Crystal & Symmetry & Case & Method & Remark & Result \\
\hline
Ti4TaAg3 & P4/mmm & - & AM05 & - & energy of formation 0.0 eV per atom \\
Cs$_{3}$Pb$_{2}$MgF$_{9}$ & P$\bar{3}$m1 & - & r2SCAN with spin–orbit coupling & - & r2SCAN gap with the coupling 3.74 eV \\
AgHBrI & Pm & - & GGA-PBEsol & - & lowest optical phonon at the zone centre (negative if imaginary) -26.64 cm⁻¹; mean electronic relative permittivity 5.048; long-wavelength refractive index (mean over directions) 2.247 \\
BaCa$_{2}$PtO$_{5}$ & Immm & - & r2SCAN shifted to the HSE06 gap & - & refractive index at long wavelengths 2.12; electronic permittivity 4.48; refractive index at 589 nm 2.20; birefringence at long wavelengths 0.083; birefringence at 589 nm 0.092; onset of direct absorption at 1 per μm 2.90 eV \\
Sr$_{2}$CaIn$_{2}$As$_{4}$ & C2/m & conduction electrons & HSE06 with spin–orbit coupling & - & Seebeck coefficient at 300 K (doping 1e+18 per cm³) -401 μV/K; Seebeck coefficient at 300 K (doping 1e+19 per cm³) -209 μV/K; Seebeck coefficient at 300 K (doping 1e+20 per cm³) -82 μV/K; Seebeck coefficient at 300 K (doping 1e+21 per cm³) -22 μV/K \\
ordered Na$_{0.5}$Li$_{0.5}$CrSe$_{2}$ & Imma & - & r²SCAN & - & net moment 0.8 μB per atom \\
SrAg4In & F-43m & - & r²SCAN & - & plasma frequency 5.04 eV; rms Fermi velocity 6.75 ×10⁵ m/s; resistivity times mean free path 13.9 ×10⁻¹⁶ Ω m² \\
Y$_{3}$Sc$_{3}$NiTe$_{2}$ & P$\bar{6}$2m & - & r²SCAN & - & energy of formation -0.8 eV per atom \\
R3m InGaZnO4(11-20) on I-42d AgAlS2(101) & - & - & r2SCAN+rVV10 with HSE06 band edges & - & valence offset (film less substrate) -1.78 eV; conduction offset (film less substrate) -1.99 eV \\
Mn$_{3}$Co & P4/mmm & - & vdW-DF-C09 & doubtful & density of states within about 0.2 eV of the Fermi level 0.955 states/eV per atom; mean Fermi velocity 2.043 10⁵ m/s; spin polarisation near the Fermi level 67.60 %; largest spin moment on one atom 2.381 μB \\
K$_{2}$Np$_{2}$TiS$_{6}$ & C2/m & - & r2SCAN+rVV10 & - & net moment 0.7 μB per atom \\
La2MnRh4Ge3 & P-4m2 & - & r²SCAN & not the ground state & lattice constant a 4.211 Å; lattice constant c 10.50 Å \\
YBO3 & Cmcm & at 600 K & r²SCAN & - & frequency below which heat is carried (50%) 81 cm-1; frequency below which heat is carried (90%) 257 cm-1 \\
CdZr3N4 & I4/mmm & - & MACE-MPA-0 (machine-learned potential) & - & lowest optical phonon at the zone centre (negative if imaginary) 79.50 cm⁻¹ \\
TaNi2Se3 & P21/m & - & r2SCAN+rVV10 & - & states at the Fermi level per eV per atom of its element (Ni 3d) 0.77; states at the Fermi level per eV per atom of its element (Ta 5d) 0.35; states at the Fermi level per eV per atom of its element (Se 4p) 0.28 \\
La3CoSb & Pnma & - & r2SCAN+rVV10 & - & hydrostatic bulk modulus 50.2 GPa \\
CoSbS & P21/c & - & r²SCAN & doubtful: the average over energy may be far from the value at the Fermi level itself, and can even change the other way & density of states within about 0.4 eV of the Fermi level 0.185 states/eV per atom \\
CaCoNiSiGe & P4mm & - & MACE-MPA-0 (machine-learned potential) & - & elastic constant C44 58.93 GPa; Poisson's ratio (Hill average) 0.270; longitudinal speed of sound in a polycrystal 5.585 km/s; transverse speed of sound in a polycrystal 3.135 km/s; elastic Debye temperature 413.3 K \\
La$_{2}$NiRh$_{3}$Sn$_{4}$ & P$\bar{4}$m2 & - & r²SCAN & - & density 8.59 g/cm³ \\
Ti$_{5}$Si$_{2}$Bi$_{2}$ & Cmce & - & r²SCAN & - & absorption of a small sphere in water (400 to 700 nm) 14 μm²/μm³; absorption of a small sphere in water (700 to 1350 nm) 5.8 μm²/μm³ \\
Pr2CoC & Immm & - & r2SCAN+DMFT at 600 K with a fixed double counting & 4f levels left out & magnetic ions' share of the states at the poorer edge of the gap by DMFT, taken as 0 if there is no gap or a wide band sets it 0.00 % \\
Ni5Al & Cmmm & - & r²SCAN & - & interband ε2 (3 eV) 11; interband ε2 (5 eV) 6.1 \\
BaInBi & P3m1 & - & r2SCAN+rVV10 & - & calculated least direct gap with spin-orbit coupling 0.30 eV \\
P4/mbm Ta3B2(110) on P-3m1 MgBr2(0001) & - & - & r2SCAN+rVV10 with HSE06 band edges & this method failed a lab check: a barrier's change between two metals on one substrate & electron barrier 1.68 eV; hole barrier 3.78 eV \\